Simulation summary

Ba6IrN (C2/m) / r2SCAN+rVV10 / cohesive energy 3.49 eV/atom / density 4.89 g/cm3 / formation enthalpy with spin-orbit coupling -0.258 eV/atom
Sr4Ca3 (I4/mmm) / r2SCAN / cohesive energy 1.89 eV/atom / density 2.21 g/cm3
Ba2Sr13 (P-1) / r2SCAN / cohesive energy 1.81 eV/atom / density 2.76 g/cm3
SrCa3 (Imm2) / r2SCAN / cohesive energy 2.00 eV/atom / density 1.85 g/cm3
Mn2NiPd9 (P4/mmm) / r2SCAN / cohesive energy 4.23 eV/atom / density 10.69 g/cm3
Ba8RhPd2 (C2/m) / r2SCAN+rVV10 / cohesive energy 3.20 eV/atom / density 4.51 g/cm3
Pu2C2I (C2/c) / r2SCAN / cohesive energy 5.31 eV/atom / density 10.08 g/cm3 / formation enthalpy with spin-orbit coupling -0.689 eV/atom
Ti5VNi4 (Pmma) / r2SCAN / cohesive energy 4.96 eV/atom / density 6.34 g/cm3
AgRhF6 (P21/c) / r2SCAN / cohesive energy 3.28 eV/atom / density 4.84 g/cm3